Computed values

With DFT-r2SCAN, we obtain for ErAgW2O8 in C2/m a hole mass (at 14° from the normal to the bc plane) of 1.2 m_e and a hole mass (at 14° from c) of 6.2 m_e.